Formula	Symmetry	System	Theory	Remark	Result
Sr4NTe2	No. 139	-	r2SCAN+rVV10	-	energy above hull (E_hull) 102 meV/atom; cohesive energy of the solid 3.90 eV/atom; DOS at the Fermi level 0.40 per eV per atom; bare electronic specific heat coefficient γ 6.65 mJ/(mol K²); ρ_calc 4.77 g/cm^3; E_form (SOC) -1.379 eV/atom
CrMn5Fe2	No. 139	-	r2SCAN	-	energy above hull (E_hull) 39 meV/atom; cohesive energy of the solid 3.58 eV/atom; DOS at the Fermi level 0.36 per eV per atom; bare electronic specific heat coefficient γ 6.88 mJ/(mol K²); ρ_calc 6.88 g/cm^3
ScFePt2	No. 123	-	r2SCAN	-	energy above hull (E_hull) 69 meV/atom; cohesive energy of the solid 5.86 eV/atom; DOS at the Fermi level 0.34 per eV per atom; bare electronic specific heat coefficient γ 3.24 mJ/(mol K²); ρ_calc 13.26 g/cm^3; E_form (SOC) -0.826 eV/atom
SrPtZn2	No. 166	-	r2SCAN	-	energy above hull (E_hull) 26 meV/atom; cohesive energy of the solid 3.21 eV/atom; DOS at the Fermi level 0.45 per eV per atom; bare electronic specific heat coefficient γ 4.24 mJ/(mol K²); ρ_calc 7.81 g/cm^3; E_form (SOC) -0.592 eV/atom
TiV2	-	(110) film, about 9 Å thick, with Zr for the outermost Ti	PBEsol+DMFT	-	Sommerfeld parameter γ 16.278 mJ/(mol K²)
La2Co17	No. 166	-	PBEsol, harmonic	-	top-to-bottom frequency ratio of the lowest-lying gap in the PBEsol phonon spectrum (1 when there is no gap) 1; PBEsol zero-point energy 34.2 meV/atom; harmonic lattice entropy at 298 K from PBEsol phonons 581 J/(mol K)
ScHf2B6	No. 191	-	r2SCAN	-	lowest Γ-point phonon frequency excluding acoustic modes (imaginary reported as negative) 175.9 1/cm; mean linear expansion coefficient α at 300 K 5.066 10⁻⁶/K; Grüneisen constant γ at 300 K 1.359; Cp at 300 K 144.63 J/(mol K); S(298.15 K) 115.11 J/(mol K)
Y3Co3Ru	No. 63	-	r2SCAN	-	energy above hull (E_hull) 63 meV/atom; cohesive energy of the solid 4.85 eV/atom; DOS at the Fermi level 0.62 per eV per atom; bare electronic specific heat coefficient γ 10.22 mJ/(mol K²); ρ_calc 6.78 g/cm^3
Pd5Li2Sb	No. 139	-	PBEsol+DMFT	-	Sommerfeld parameter γ 7.568 mJ/(mol K²)
amorphous Si–N–H (62 at.% Si, 32 at.% N and 6 at.% H, 2.383 g/cc)	-	-	r2SCAN+rVV10	a learned potential made the glass	vibrational entropy at 300 K 1.70 k_B per atom; vibrational zero-point energy 95.0 meV/atom
ScFePH	P4/nmm	-	r2SCAN	-	energy above hull (E_hull) 0.0 meV/atom; cohesive energy of the solid 4.46 eV/atom; DOS at the Fermi level 0.17 per eV per atom; bare electronic specific heat coefficient γ 1.60 mJ/(mol K²); ρ_calc 4.57 g/cm^3
FeSnSbO6	No. 102	-	r2SCAN+U	-	vibrational entropy S_vib at T = 50 K 5.4 J/(mol K); vibrational entropy S_vib at T = 100 K 29.7 J/(mol K); vibrational entropy S_vib at T = 200 K 92.7 J/(mol K); vibrational entropy S_vib at T = 298 K 151.2 J/(mol K); vibrational entropy S_vib at T = 600 K 282.6 J/(mol K); vibrational entropy S_vib at T = 1000 K 391.5 J/(mol K)
SrPd4CuSn2	R-3m	-	r2SCAN	-	energy above hull (E_hull) 65 meV/atom; cohesive energy of the solid 4.11 eV/atom; DOS at the Fermi level 0.46 per eV per atom; bare electronic specific heat coefficient γ 8.72 mJ/(mol K²); ρ_calc 8.65 g/cm^3; E_form (SOC) -0.523 eV/atom
PdB	No. 141	-	PBEsol+DMFT	-	Sommerfeld parameter γ 1.314 mJ/(mol K²)
Cu2GaSeS2	No. 9	-	r2SCAN	-	energy above hull (E_hull) 6 meV/atom; cohesive energy of the solid 3.72 eV/atom; DOS at the Fermi level 0.49 per eV per atom; bare electronic specific heat coefficient γ 6.84 mJ/(mol K²); ρ_calc 4.91 g/cm^3
V2Fe3Al	No. 123	-	PBEsol+DMFT	-	Sommerfeld parameter γ 29.004 mJ/(mol K²)
Ce2Ir5B4	No. 69	-	r2SCAN	-	energy above hull (E_hull) 0.0 meV/atom; cohesive energy of the solid 7.02 eV/atom; DOS at the Fermi level 0.51 per eV per atom; bare electronic specific heat coefficient γ 13.1 mJ/(mol K²); ρ_calc 13.71 g/cm^3; E_form (SOC) -0.791 eV/atom
Ag4Br2Cl5	No. 2	-	r2SCAN+rVV10	-	energy above hull (E_hull) 63 meV/atom; cohesive energy of the solid 2.50 eV/atom; DOS at the Fermi level 0.45 per eV per atom; bare electronic specific heat coefficient γ 11.7 mJ/(mol K²); ρ_calc 4.57 g/cm^3
La4AgZn2Al	R-3m	-	r2SCAN	-	energy above hull (E_hull) 32 meV/atom; cohesive energy of the solid 3.46 eV/atom; DOS at the Fermi level 0.99 per eV per atom; bare electronic specific heat coefficient γ 18.64 mJ/(mol K²); ρ_calc 6.27 g/cm^3
HfTi4Cu	P4/mmm	-	r2SCAN	-	energy above hull (E_hull) 73 meV/atom; cohesive energy of the solid 4.83 eV/atom; DOS at the Fermi level 0.95 per eV per atom; bare electronic specific heat coefficient γ 13.44 mJ/(mol K²); ρ_calc 7.02 g/cm^3; E_form (SOC) 0.003 eV/atom
Sc2CoNi3	P63/mmc	-	r2SCAN	-	energy above hull (E_hull) 45 meV/atom; cohesive energy of the solid 4.85 eV/atom; DOS at the Fermi level 0.60 per eV per atom; bare electronic specific heat coefficient γ 8.46 mJ/(mol K²); ρ_calc 6.61 g/cm^3
Ti2NbPt	No. 131	-	r2SCAN	-	energy above hull (E_hull) 6 meV/atom; cohesive energy of the solid 6.02 eV/atom; DOS at the Fermi level 0.65 per eV per atom; bare electronic specific heat coefficient γ 6.16 mJ/(mol K²); ρ_calc 9.72 g/cm^3; E_form (SOC) -0.655 eV/atom
TiCuAl	No. 74	-	PBEsol+DMFT	-	Sommerfeld parameter γ 16.191 mJ/(mol K²)
Ti2TaAl3	No. 65	-3.6% uniaxial strain along [100], other dimensions held	PBEsol+DMFT	-	Sommerfeld parameter γ 10.374 mJ/(mol K²)